Calculations on Co2GaAl (space group No. 123) with PBEsol yield a volume of the unit cell of 45.37 Å³ and a number of formula units Z of 1.

With LDA, we obtain for L12 TaIr3 a volume of the unit cell (Z = 1) of 57.33 Å³.

With r2SCAN, we obtain for SrCu6As2 (space group No. 123) a volume of the unit cell of 143.9 Å³ and a number of formula units Z of 1.

With SevenNet-l3i5 (machine-learned potential), we obtain for BaGeZr2O6 (space group No. 25) a volume of the unit cell (10 atoms) of 151.6 Å³.

Calculations on Tm3GaN (space group No. 221) with r2SCAN yield a volume of the unit cell of 98.90 Å³ and a number of atoms in the cell of 5.

Calculations on BaRu2BGe2 (space group No. 123) with SOGGA yield a volume of the unit cell (6 atoms) of 104.6 Å³.

With r2SCAN, we obtain for Li3MnV2S6 (space group No. 12) a volume of the unit cell of 386.6 Å³, a number of formula units Z of 2 and a volume per atom of 16.11 Å³.

With r2SCAN, we obtain for Ho2Mn2Co15 (space group No. 166) a volume of the unit cell (hexagonal axes, Z = 3) of 727.3 Å³ and a volume per atom of 12.76 Å³.

Calculations on CaNb6O16 (space group No. 38) with r2SCANh yield a volume of the unit cell of 578.7 Å³, a number of atoms in the cell of 46 and a volume per atom of 12.58 Å³.

Calculations on TiNiCuAl (space group No. 186) with PBEsol yield a volume of the unit cell (8 atoms) of 106.3 Å³.

Calculations on SrGa6 (space group No. 123) with r2SCAN yield a volume of the unit cell of 146.1 Å³, a number of atoms in the cell of 7 and a volume per atom of 20.87 Å³.

With r2SCAN+D3(BJ), we obtain for VZrPtS6 (space group No. 156) a volume of the unit cell (9 atoms) of 176.0 Å³.

With PET-OMAD-S (machine-learned potential), we obtain for normal spinel magnesium orthostannate a volume of the unit cell (56 atoms) of 632.7 Å³.

Calculations on YScO3 (yttrium scandate) (space group No. 11) with r2SCAN yield a volume of the unit cell (10 atoms) of 131.9 Å³.

Calculations on SrB2O4 (strontium metaborate) (space group No. 60) with r2SCAN+rVV10 yield a volume of the unit cell of 337.7 Å³ and a number of formula units Z of 4.

Calculations on TaNiGa2 (space group No. 123) with AM05 yield a volume of the unit cell of 55.93 Å³ and a number of atoms in the cell of 4.

Calculations on Mn2Zr2CSi2 (space group No. 139) with r2SCAN (remark: doubtful) yield a volume of the unit cell of 209.3 Å³ and a number of formula units Z of 2.

With r2SCAN, we obtain for K2BaGe4 (space group R3m) a volume of the unit cell (hexagonal axes) of 695.3 Å³, a number of atoms in the cell of 21 and a volume per atom of 33.11 Å³.

With r2SCAN+U, we obtain for HfMoO4 (space group No. 14) a volume of the unit cell (Z = 4) of 256.3 Å³.

With PBEsol, we obtain for Nb2PtAl3 (space group No. 156) a volume of the unit cell (Z = 1) of 97.39 Å³ and a volume per atom of 16.23 Å³.

With PBEsol, we obtain for CaPb2Te3 (space group No. 139) a volume of the unit cell of 393.1 Å³ and a number of atoms in the cell of 12.

With r2SCAN, we obtain for WAl2 (space group I4/mmm) a volume of the unit cell of 90.96 Å³ and a number of atoms in the cell of 6.

With r2SCAN, we obtain for AlNbO4 (aluminum niobate) (space group No. 30) a volume of the unit cell (Z = 2) of 121.1 Å³ and a volume per atom of 10.09 Å³.

Calculations on BaCaAg2P2 (space group No. 164) with r2SCAN yield a volume of the unit cell of 139.9 Å³ and a number of formula units Z of 1.

Calculations on MnCo2CuInSi (space group No. 156) with r2SCAN yield a volume of the unit cell of 960.5 Å³, a number of formula units Z of 12 and a volume per atom of 13.34 Å³.

Calculations on AgHgIn6 (space group No. 187) with PBEsol yield a volume of the unit cell of 191.3 Å³ and a number of formula units Z of 1.

Calculations on rock-salt LiCl (space group Fm-3m) with PET-OMAD-S (machine-learned potential) yield a volume of the unit cell of 129.9 Å³ and a number of formula units Z of 4.

Calculations on InGaPSb (space group P3m1) with r2SCAN yield a volume of the unit cell of 108.9 Å³ and a number of atoms in the cell of 4.

With GFN1-xTB (tight binding), we obtain for Pt3NiSe8 (space group No. 166) a volume of the unit cell (hexagonal axes) of 639.2 Å³, a number of atoms in the cell of 36 and a volume per atom of 17.76 Å³.

With PET-OMat-S (machine-learned potential), we obtain for NiAuSn2 (space group No. 164) a volume of the unit cell of 80.61 Å³, a number of formula units Z of 1 and a volume per atom of 20.15 Å³.

With r2SCAN, we obtain for Ba3Mn4Cd2As4 (space group I4/mmm) a volume of the unit cell of 675.7 Å³ and a number of formula units Z of 2.

With PBEsol, we obtain for AlInPAs (space group No. 24) a volume of the unit cell of 383.8 Å³, a number of formula units Z of 4 and a volume per atom of 23.99 Å³.